At the r2SCAN level, In₂TaTi (P4/mmm) shows an avg. Bader vol. (Ti) of 14.1 Å^3, an avg. Bader vol. (Ta) of 18.9 Å^3 and an avg. Bader vol. (In) of 22.0 Å^3.
At the r2SCAN+rVV10 level, FrCuPaS3 (Cmcm) shows an avg. Bader vol. (Fr) of 40.4 Å^3, an avg. Bader vol. (Cu) of 13.7 Å^3, an avg. Bader vol. (Pa) of 19.9 Å^3 and an avg. Bader vol. (S) of 29.8 Å^3.
According to r2SCAN, Y₂P₄O₁₃ (C222₁) has an avg. Bader vol. (Y) of 12.4 Å^3, an avg. Bader vol. (P) of 2.8 Å^3 and an avg. Bader vol. (O) of 17.0 Å^3.
According to r2SCAN, PtCo₂Fe (I4̄m2) has an avg. Bader vol. (Fe) of 10.2 Å^3, an avg. Bader vol. (Co) of 10.8 Å^3 and an avg. Bader vol. (Pt) of 17.8 Å^3.
According to r2SCAN, PdFeZr₄ (P4/mcc) has an avg. Bader vol. (Zr) of 18.8 Å^3, an avg. Bader vol. (Fe) of 19.9 Å^3 and an avg. Bader vol. (Pd) of 22.4 Å^3.
At the r2SCAN level, Co₅NdP₃ (Pnma) shows an avg. Bader vol. (Nd) of 16.2 Å^3, an avg. Bader vol. (Co) of 10.6 Å^3 and an avg. Bader vol. (P) of 14.3 Å^3.
At the r2SCAN+U level, Na2MnF4 (Pbam) shows an avg. Bader vol. (Na) of 8.2 Å^3, an avg. Bader vol. (Mn) of 10.0 Å^3 and an avg. Bader vol. (F) of 15.4 Å^3.
According to r2SCAN, ZrRhGa4 (Cmcm) has an avg. Bader vol. (Zr) of 15.7 Å^3, an avg. Bader vol. (Rh) of 19.1 Å^3 and an avg. Bader vol. (Ga) of 16.3 Å^3.
At the r2SCAN+U level, U(PO4)F (Pnma) shows an avg. Bader vol. (U) of 16.1 Å^3, an avg. Bader vol. (P) of 2.8 Å^3, an avg. Bader vol. (O) of 15.7 Å^3 and an avg. Bader vol. (F) of 15.0 Å^3.
At the r2SCAN level, In₂Sr₃Ge₄ (C2/m) shows an avg. Bader vol. (Sr) of 20.6 Å^3, an avg. Bader vol. (In) of 25.5 Å^3 and an avg. Bader vol. (Ge) of 32.0 Å^3.
At the r2SCAN level, Ti7Pd (I4/mmm) shows an avg. Bader vol. (Ti) of 15.5 Å^3 and an avg. Bader vol. (Pd) of 26.6 Å^3.
At the r2SCAN level, CrB-type vanadium monoboride shows an avg. Bader vol. (V) of 8.9 Å^3 and an avg. Bader vol. (B) of 9.0 Å^3.
At the r2SCAN level, AuZnO₂ (R3̄m) shows an avg. Bader vol. (Zn) of 8.1 Å^3, an avg. Bader vol. (Au) of 18.4 Å^3 and an avg. Bader vol. (O) of 11.0 Å^3.
At the r2SCAN+U level, MoHf₂Ba₃O₉ (C2/m) shows an avg. Bader vol. (Ba) of 21.9 Å^3, an avg. Bader vol. (Hf) of 9.8 Å^3, an avg. Bader vol. (Mo) of 10.4 Å^3 and an avg. Bader vol. (O) of 13.2 Å^3.
According to r2SCAN, NbTi₄N₅ (C2/m) has an avg. Bader vol. (Ti) of 7.7 Å^3, an avg. Bader vol. (Nb) of 10.8 Å^3 and an avg. Bader vol. (N) of 11.1 Å^3.
According to r2SCAN, CaY2InN (P4/mmm) has an avg. Bader vol. (Ca) of 13.8 Å^3, an avg. Bader vol. (Y) of 17.6 Å^3, an avg. Bader vol. (In) of 46.8 Å^3 and an avg. Bader vol. (N) of 17.1 Å^3.